{"formula": "Fe₃Co", "sg": "I4/mmm, #139", "case": "neutral Oᵢ, supercell size: 32 atoms", "xc": "vdW-DF2", "N(E) within ~0.4 eV of EF [states/eV per atom]": 0.978, "spin polarization P close to the Fermi level [%]": -6.20, "cell spin magnetic moment [μ_B]": 67.53, "largest local magnetic moment (spin contribution) [μ_B]": 2.531}
{"formula": "CrAu₂", "sg": "I4/mmm, #139", "xc": "r²SCAN", "N(E) within ~0.4 eV of EF [states/eV per atom]": 0.421, "largest local magnetic moment (spin contribution) [μ_B]": 3.720}
{"formula": "MnPt9Au2", "sg": "P4/mmm", "case": "-0.75% biaxial strain in the (100) plane", "xc": "r2SCAN+SOC", "N(E) within ~0.4 eV of EF [states/eV per atom]": 0.823, "largest local magnetic moment (spin contribution) [μ_B]": 3.981, "maximum absolute local orbital moment [μ_B]": 0.019}
{"formula": "Sr3NiAg", "sg": "P-1", "xc": "GGA-PBEsol", "N(E) within ~0.4 eV of EF [states/eV per atom]": 0.861}
{"formula": "NbMo₂SSe₅", "case": "2D form", "xc": "rev-vdW-DF2", "N(E) within ~0.4 eV of EF [states/eV per atom]": 0.388}